{"formula": "Mg-Hf-Rh compound Mg3HfRh4", "sg": "P4/mmm", "case": "(101)-oriented surface, outermost layer half a plane of Mg, subsurface 2 Rh", "xc": "r2SCAN", "half the trace of the surface stress tensor (tensile positive) [N/m]": 1.4}
{"formula": "SrZn(CO3)2", "sg": "R-3", "case": "(01-12)-oriented surface, outermost layer half a plane of O, subsurface C, O, half a plane of O and SrZn", "xc": "r2SCAN", "half the trace of the surface stress tensor (tensile positive) [N/m]": -0.5}